Computed values

Nb2V3Ge in R-3m by DFT-r2SCAN -> E$_{hull}$ 30 meV per atom, cohesion energy 5.40 eV atom⁻¹, Fermi-level density of states 0.92 per eV per atom, unrenormalised electronic heat capacity coefficient 13.02 mJ/(mol K²), density 7.59 g cm⁻³